At the r²SCAN level, Co₂Ti₂Zr [Cmc2₁, No. 36] shows a magnetic moment of 0.00 μB per atom.